Simulation summary

We ran HSE06 with spin–orbit coupling on the junction between Al0.875Ga0.125As0.8125P0.1875 and GaAs grown on GaAs(001) and found that its conduction band offset Ec(GaAs) − Ec(Al0.875Ga0.125As0.8125P0.1875) is -0.066 eV, its valence band offset Ev(Al0.875Ga0.125As0.8125P0.1875) − Ev(GaAs) is -0.579 eV, its calculated bandgap of Al0.875Ga0.125As0.8125P0.1875 is 1.949 eV and its calculated bandgap of GaAs is 1.304 eV. When CaSnO3/LaAl0.5In0.5O3 on SrTiO3(001) is calculated with a dielectric-dependent hybrid with spin–orbit coupling (remark: this method failed a lab check: barrier for electrons), the conduction band offset Ec(LaAl0.5In0.5O3) − Ec(CaSnO3) is 1.850 eV. When the junction between AlxGa1−xAs (x = 0.8125) and InxGa1−xAs (x = 0.125) grown on GaAs(001) is calculated with HSE06 with spin–orbit coupling, the conduction band offset Ec(In0.125Ga0.875As) − Ec(Al0.8125Ga0.1875As) is -0.351 eV, the valence band offset Ev(Al0.8125Ga0.1875As) − Ev(In0.125Ga0.875As) is -0.527 eV, the calculated bandgap of Al0.8125Ga0.1875As is 1.967 eV and the calculated bandgap of In0.125Ga0.875As is 1.089 eV. When AlAs0.75P0.25/Al0.4375Ga0.5625As on Al0.4375Ga0.5625As(001) is calculated with HSE06 with spin–orbit coupling, the conduction band offset Ec(Al0.4375Ga0.5625As) − Ec(AlAs0.75P0.25) is 0.385 eV, the valence band offset Ev(AlAs0.75P0.25) − Ev(Al0.4375Ga0.5625As) is -0.406 eV, the calculated bandgap of AlAs0.75P0.25 is 1.931 eV and the calculated bandgap of Al0.4375Ga0.5625As is 1.910 eV. When Cd0.375Mg0.625Te/Zn0.125Cd0.125Mg0.75Te on CdTe(001) is calculated with HSE06 with spin–orbit coupling, the conduction band offset Ec(Zn0.125Cd0.125Mg0.75Te) − Ec(Cd0.375Mg0.625Te) is 0.185 eV, the valence band offset Ev(Cd0.375Mg0.625Te) − Ev(Zn0.125Cd0.125Mg0.75Te) is 0.054 eV, the calculated bandgap of Cd0.375Mg0.625Te is 2.219 eV and the calculated bandgap of Zn0.125Cd0.125Mg0.75Te is 2.457 eV. When the junction between In0.125Al0.875As0.4375P0.5625 and GaAs1−xSbx (x = 0.0625) grown on GaAs(001) is calculated with HSE06 with spin–orbit coupling, the conduction band offset Ec(GaAs0.9375Sb0.0625) − Ec(In0.125Al0.875As0.4375P0.5625) is -0.008 eV, the valence band offset Ev(In0.125Al0.875As0.4375P0.5625) − Ev(GaAs0.9375Sb0.0625) is -0.819 eV, the calculated bandgap of In0.125Al0.875As0.4375P0.5625 is 1.961 eV and the calculated bandgap of GaAs0.9375Sb0.0625 is 1.133 eV. We ran a dielectric-dependent hybrid with spin–orbit coupling on the junction between CaHfxTi1−xO3 (x = 0.75) and KNbO3 grown on CaHf0.75Ti0.25O3(001) (remark: this method failed a lab check: barrier for electrons) and found that its conduction band offset Ec(KNbO3) − Ec(CaHf0.75Ti0.25O3) is -1.812 eV. We ran HSE06 with spin–orbit coupling on the junction between ZnS1−xTex (x = 0.4375) and Zn0.875Cd0.125S0.625Te0.375 grown on GaAs(001) and found that its conduction band offset Ec(Zn0.875Cd0.125S0.625Te0.375) − Ec(ZnS0.5625Te0.4375) is -0.337 eV, its valence band offset Ev(ZnS0.5625Te0.4375) − Ev(Zn0.875Cd0.125S0.625Te0.375) is 0.007 eV, its calculated bandgap of ZnS0.5625Te0.4375 is 2.200 eV and its calculated bandgap of Zn0.875Cd0.125S0.625Te0.375 is 1.869 eV. When the junction between In0.4375Ga0.5625As0.0625P0.9375 and GaAs1−xPx (x = 0.1875) grown on GaP0.9375Sb0.0625(001) is calculated with HSE06 with spin–orbit coupling, the conduction band offset Ec(GaAs0.8125P0.1875) − Ec(In0.4375Ga0.5625As0.0625P0.9375) is 0.089 eV, the valence band offset Ev(In0.4375Ga0.5625As0.0625P0.9375) − Ev(GaAs0.8125P0.1875) is -0.342 eV, the calculated bandgap of In0.4375Ga0.5625As0.0625P0.9375 is 1.926 eV and the calculated bandgap of GaAs0.8125P0.1875 is 1.673 eV. We ran HSE06 with spin–orbit coupling on Al0.4375Ga0.5625Sb/Zn0.9375Mg0.0625S0.125Te0.875 on GaSb(110) (remark: this method failed a lab check: barrier for electrons) and found that its conduction band offset Ec(Zn0.9375Mg0.0625S0.125Te0.875) − Ec(Al0.4375Ga0.5625Sb) is -0.062 eV. We ran HSE06 with spin–orbit coupling on the junction between Si1−xGex (x = 0.15625) and Si1−xGex (x = 0.46875) grown on Si(001) and found that its conduction band offset Ec(Si0.53125Ge0.46875) − Ec(Si0.84375Ge0.15625) is 0.122 eV, its valence band offset Ev(Si0.84375Ge0.15625) − Ev(Si0.53125Ge0.46875) is -0.324 eV, its calculated bandgap of Si0.84375Ge0.15625 is 1.001 eV and its calculated bandgap of Si0.53125Ge0.46875 is 0.799 eV. When the junction between LaGaxIn1−xO3 (x = 0.75) and KxAg1−xNbO3 (x = 0.5) grown on K0.5Ag0.5NbO3(001) is calculated with a dielectric-dependent hybrid with spin–orbit coupling (remark: this method failed a lab check: barrier for electrons), the conduction band offset Ec(K0.5Ag0.5NbO3) − Ec(LaGa0.75In0.25O3) is -2.353 eV.